[r2SCAN] LaFe4P12 in Im-3: constant-volume heat capacity at 50 K = 27 J/(mol K), constant-volume heat capacity at 100 K = 126 J/(mol K), constant-volume heat capacity at 200 K = 289 J/(mol K), constant-volume heat capacity at 298 K = 354 J/(mol K), constant-volume heat capacity at 600 K = 405 J/(mol K), constant-volume heat capacity at 1000 K = 416 J/(mol K)
[r²SCAN+rVV10] Ca2ZrSe4 in Pbam: constant-volume heat capacity at 50 K = 60.2 J/(mol K), constant-volume heat capacity at 100 K = 121.8 J/(mol K), constant-volume heat capacity at 200 K = 157.5 J/(mol K), constant-volume heat capacity at 298 K = 166.6 J/(mol K), constant-volume heat capacity at 600 K = 172.9 J/(mol K), constant-volume heat capacity at 1000 K = 173.6 J/(mol K)
[r2SCAN] MgGeF6 in R-3: constant-volume heat capacity at 50 K = 22.4 J/(mol K), constant-volume heat capacity at 100 K = 64.8 J/(mol K), constant-volume heat capacity at 200 K = 125.6 J/(mol K), constant-volume heat capacity at 298 K = 156.0 J/(mol K), constant-volume heat capacity at 600 K = 186.4 J/(mol K), constant-volume heat capacity at 1000 K = 194.4 J/(mol K)
[r2SCAN] SrMnAsF in P4/nmm: constant-volume heat capacity at 50 K = 25.6 J/(mol K), constant-volume heat capacity at 100 K = 60.4 J/(mol K), constant-volume heat capacity at 200 K = 86.0 J/(mol K), constant-volume heat capacity at 298 K = 93.2 J/(mol K), constant-volume heat capacity at 600 K = 98.0 J/(mol K), constant-volume heat capacity at 1000 K = 99.2 J/(mol K)
[r2SCAN] La2RhIn8 in P4/mmm: constant-volume heat capacity at 50 K = 144 J/(mol K), constant-volume heat capacity at 100 K = 227 J/(mol K), constant-volume heat capacity at 200 K = 261 J/(mol K), constant-volume heat capacity at 298 K = 268 J/(mol K), constant-volume heat capacity at 600 K = 273 J/(mol K), constant-volume heat capacity at 1000 K = 274 J/(mol K)
[r2SCAN] Ag3MnS4 in I-42m: constant-volume heat capacity at 50 K = 77.6 J/(mol K), constant-volume heat capacity at 100 K = 128.0 J/(mol K), constant-volume heat capacity at 200 K = 171.2 J/(mol K), constant-volume heat capacity at 298 K = 185.6 J/(mol K), constant-volume heat capacity at 600 K = 196.0 J/(mol K), constant-volume heat capacity at 1000 K = 198.4 J/(mol K)
[r2SCAN] Zr2RuPtBi2 in I-42d: constant-volume heat capacity at 50 K = 52.2 J/(mol K), constant-volume heat capacity at 100 K = 106.2 J/(mol K), constant-volume heat capacity at 200 K = 136.2 J/(mol K), constant-volume heat capacity at 298 K = 143.4 J/(mol K), constant-volume heat capacity at 600 K = 148.2 J/(mol K), constant-volume heat capacity at 1000 K = 148.8 J/(mol K)
[r2SCAN] Ca2Al2O5 in Fmmm: constant-volume heat capacity at 50 K = 13.5 J/(mol K), constant-volume heat capacity at 100 K = 53.1 J/(mol K), constant-volume heat capacity at 200 K = 123.3 J/(mol K), constant-volume heat capacity at 298 K = 162.9 J/(mol K), constant-volume heat capacity at 600 K = 205.2 J/(mol K), constant-volume heat capacity at 1000 K = 216.9 J/(mol K)
[r2SCAN] CuGeON in Pmc21: constant-volume heat capacity at 50 K = 14.8 J/(mol K), constant-volume heat capacity at 100 K = 34.8 J/(mol K), constant-volume heat capacity at 200 K = 58.4 J/(mol K), constant-volume heat capacity at 298 K = 72.4 J/(mol K), constant-volume heat capacity at 600 K = 90.4 J/(mol K), constant-volume heat capacity at 1000 K = 96.0 J/(mol K)
[r²SCAN+U] La3VO5(OH)3 in P21/m: constant-volume heat capacity at 50 K = 45 J/(mol K), constant-volume heat capacity at 100 K = 118 J/(mol K), constant-volume heat capacity at 200 K = 220 J/(mol K), constant-volume heat capacity at 298 K = 272 J/(mol K), constant-volume heat capacity at 600 K = 326 J/(mol K), constant-volume heat capacity at 1000 K = 344 J/(mol K)
[r2SCAN] LaIrP in I41md: constant-volume heat capacity at 50 K = 30.3 J/(mol K), constant-volume heat capacity at 100 K = 51.3 J/(mol K), constant-volume heat capacity at 200 K = 66.0 J/(mol K), constant-volume heat capacity at 298 K = 70.5 J/(mol K), constant-volume heat capacity at 600 K = 73.8 J/(mol K), constant-volume heat capacity at 1000 K = 74.4 J/(mol K)
[r²SCAN+U] Ca2GaMoO6 in P21/c: constant-volume heat capacity at 50 K = 21 J/(mol K), constant-volume heat capacity at 100 K = 77 J/(mol K), constant-volume heat capacity at 200 K = 157 J/(mol K), constant-volume heat capacity at 298 K = 196 J/(mol K), constant-volume heat capacity at 600 K = 233 J/(mol K), constant-volume heat capacity at 1000 K = 243 J/(mol K)